- tetragonal Ti4RuZn3 [P4/mmm]: r²SCAN resistivity times mean free path along worst axis 40.0 ×10⁻¹⁶ Ω m²
- SrLaAu2 [P4/mmm]: r²SCAN resistivity times mean free path along worst axis 11.0 ×10⁻¹⁶ Ω m²
- Ca2La3Pd4 [P21/c]: r²SCAN resistivity times mean free path along worst axis 34.0 ×10⁻¹⁶ Ω m²
- orthorhombic V3Ru3Ir2 [Pmmm]: r²SCAN resistivity times mean free path along worst axis 10.3 ×10⁻¹⁶ Ω m²
- rhombohedral Sc8P3OS3 [R-3m]: r²SCAN resistivity times mean free path along worst axis 32.3 ×10⁻¹⁶ Ω m²
- rhombohedral BaMgAu4Zn2 [R-3m]: r²SCAN resistivity times mean free path along worst axis 31.9 ×10⁻¹⁶ Ω m²
- monoclinic Ca2ZnGe2 [C2/m]: r²SCAN resistivity times mean free path along worst axis 175 ×10⁻¹⁶ Ω m²
- orthorhombic La5PtZn2 [Pbam]: r²SCAN resistivity times mean free path along worst axis 30.6 ×10⁻¹⁶ Ω m²
- tetragonal Ba2Pt3InGa4 [P-4m2]: r²SCAN resistivity times mean free path along worst axis 33.2 ×10⁻¹⁶ Ω m²
- orthorhombic Sc2CoAs [Amm2]: r²SCAN resistivity times mean free path along worst axis 124 ×10⁻¹⁶ Ω m²
- TmCo2Si2 [I4/mmm]: r²SCAN resistivity times mean free path along worst axis 18.5 ×10⁻¹⁶ Ω m²
- MnNi6Al [P4/mmm]: r²SCAN resistivity times mean free path along worst axis 10.1 ×10⁻¹⁶ Ω m², spin polarisation of current 55 %